{"formula": "Au1 Cu4 In1", "sg": "#156", "xc": "AM05", "remark": "doubtful", "electronic density of states near the Fermi level (within about 0.2 eV) [states/eV per atom]": 0.275}